First-principles data

rMS-RPBEl run on hexagonal LaNiAs [P6₃/mmc, hexagonal], on the lattice of LaNiSb finished: net magnetization = 0.00 μB/atom
DFT (r2SCAN) run on trigonal BaMgZn₂Ge₂ [P3̄m1, trigonal] finished: magnitude of e²qQ/h at the Mg site = 0.585 MHz, Mg NQR frequency ν_NQR (highest line) = 0.176 MHz, electric field gradient V_zz at Zn = 7.33 ×10²¹ V/m², electric field gradient asymmetry η at the zinc nucleus = 0.00, magnitude of e²qQ/h at the Zn site = 21.6 MHz, Zn NQR frequency ν_NQR (highest line) = 6.49 MHz
DFT (r2SCAN) run on monoclinic La₂Pd₃Ge₂ [C2/m, monoclinic] finished: stiffness coefficient c11 = 157 GPa, stiffness coefficient c12 = 83.5 GPa, stiffness coefficient c13 = 46.3 GPa, stiffness coefficient c22 = 144 GPa, stiffness coefficient c23 = 69.1 GPa, stiffness coefficient c33 = 180 GPa
r²SCAN with HSE06 band edges run on monoclinic Cu₂CdSiSe₃S [Cm, monoclinic], P_Si, in the growth that favours it most finished: midgap formation energy = 1.88 eV
DFT (r2SCAN) run on triclinic BaBiO(AsO₄) [P1̄, triclinic] finished: hole mass m_h at 14 degrees from [011̄] = 1.5 m₀, hole mass m_h at 2 degrees from [011] = 2.1 m₀, m_h* (14° from a*) = 8.2 m₀
PET-OMAD-S (machine-learned potential) run on orthorhombic Ge₂N₂O [Cmc2₁, orthorhombic] (remark: without LO-TO splitting) finished: top zone-centre optical mode = 874 cm-1
r²SCAN+rVV10 with HSE06 band edges run on orthorhombic Ca₂Si(100) on a hexagonal MoSe₂(0001) substrate finished: ΔE_v (Ca₂Si relative to MoSe₂) = 1.17 eV, ΔE_c (Ca₂Si relative to MoSe₂) = 0.448 eV
DFT (r2SCAN) run on cubic La₂₁Mn₈Si₇C₁₂ [Fm3̄m, cubic] finished: La-5d N(E_F) per eV per La atom = 0.48, La-4f N(E_F) per eV per La atom = 0.060, Mn-3d N(E_F) per eV per Mn atom = 0.74, Si-3p N(E_F) per eV per Si atom = 0.13, C-2p N(E_F) per eV per C atom = 0.13
DFT (r2SCAN) run on trigonal VCr₃Ga₂C₂ [P3m1, trigonal] finished: electric field gradient V_zz at V = 2.02 ×10²¹ V/m², electric field gradient asymmetry η at the vanadium nucleus = 0.44, magnitude of e²qQ/h at the V site = 2.54 MHz, V NQR frequency ν_NQR (highest line) = 0.534 MHz
DFT (r2SCAN) run on ZnSb2O6 [P42/mnm], at 600 K finished: median phonon mean free path for heat conduction = 30 nm, median v_g of heat-carrying phonons = 3.7 km/s, thermal-conductivity-weighted median phonon lifetime = 7.0 ps
DFT (r2SCAN) run on trigonal GaSnAsO₆ [P3̄1c, trigonal] finished: stiffness coefficient c11 = 404 GPa, stiffness coefficient c12 = 164 GPa, stiffness coefficient c13 = 142 GPa, stiffness coefficient c33 = 316 GPa, stiffness coefficient c44 = 137 GPa, stiffness coefficient c15 = 17.8 GPa
HSE06+D3(BJ) run on SeOF2 [P1], at 2 GPa finished: lowest Γ-point phonon frequency excluding acoustic modes (imaginary reported as negative) = 119.3 cm-1
DFT (r2SCAN) run on tetragonal Ti₅GaSb₂ [I4/mcm, tetragonal] finished: incompressibility = 128 GPa
DFT (r2SCAN) run on orthorhombic Hf₃Co₂ [Immm, orthorhombic] finished: bulk resistivity times mean free path along the axis where the product is largest = 14.2 ×10⁻¹⁶ Ω m²
r²SCAN+rVV10 run on orthorhombic FrGdZnS₃ [Cmcm, orthorhombic] finished: net magnetization = 0.00 μB/atom
DFT (r2SCAN) run on orthorhombic CrB₄ [Immm, orthorhombic] finished: bulk resistivity times mean free path along the axis where the product is largest = 98.1 ×10⁻¹⁶ Ω m²
DFT (r2SCAN) run on orthorhombic PtAuZn₂ [Pmm2, orthorhombic] finished: reflectivity (450 nm) = 57 %, reflectivity (550 nm) = 61 %, reflectivity (633 nm) = 68 %, reflectivity (650 nm) = 70 %
HSE06+D3(BJ) run on monoclinic BiIn₂SbTe₆ [Pm, monoclinic] finished: theoretical bandgap = 0.40 eV
DFT (r2SCAN) run on NpRh3H [Pm-3m] finished: DOS at the Fermi level (SOC included) = 0.94 per eV per atom
r²SCAN+rVV10 run on P-3m1 Pr2O3(0001) on Fm-3m AgBr(111) finished: W_sep = 1.01 J/m², minimum distance across the interface d_min = 2.06 Å, interface dipole Δ = -1.76 eV
PBEsol+DMFT run on V2RhC [P63/mmc] finished: highest long-lived on-site d-electron moment in the paramagnetic (PM) phase = 0.139 Bohr magnetons, largest instantaneous d-shell magnetic moment = 1.770 Bohr magnetons, quasiparticle mass renormalisation = 1.190
r²SCAN+U run on monoclinic FeNbO₄ [C2/m, monoclinic], (0 1 0)-oriented surface, top layer a half-occupied layer of FeNbO₄, then FeNbO₄ finished: E − E_VBM of occupied surface states = 0.11 eV, unoccupied surface-state depth (E_c − E_ss) = 0.15 eV, half the trace of the surface stress tensor (tensile positive) = 1.9 N/m
GW (G0W0 from r²SCAN) run on triclinic Nb₂S₉ [P1̄, triclinic] finished: theoretical bandgap = 2.19 eV
DFT-PBEsol run on Sc5Ag4Tl [P4/mmm] finished: atomic volume = 20.0 Å^3/atom